DFT results

Formula  Space group  Method  Remark  Net magnetic moment [μB/formula unit]
CoAl31Bi16Sb16  C2  r2SCAN+rVV10  -  2.08
Mn2CoSn  F-43m  MS-PBEl  doubtful: the run may have ended in a false, metastable or unconverged electronic or spin state; other calculations of this phase find no net moment  8.81